{"compound": "CsOH·3H2O", "space_group": "P21/c", "system": "(100) surface, ending in 2 H over 2 O, from the bulk band edges", "method": "HSE06", "surface ionisation energy [eV]": 7.0}